DFT results

Q: What does DFT-HSE06 give for SnB2TiS6 (space group R-3) (-0.5% biaxial strain in the (0001) plane) (remark: without LO-TO splitting)?
A: The ω_max(Γ) is 836 cm-1.

Task: estimate the rVV10 result for C₁₂H₁₂S₄ (space group P2₁/c) (at 3 GPa) (remark: without LO-TO splitting).
Answer: ω_max(Γ) 3048 cm-1

Q: What does MACE-MPA-0 (machine-learned potential) give for AuCaSrSb (space group F4̄3m) (remark: without LO-TO splitting)?
A: The ω_max(Γ) is 142 cm-1.

Q: What does DFT (LDA) give for C₂BrNO (space group P1̄) (remark: without LO-TO splitting)?
A: The ω_max(Γ) is 2269 cm-1.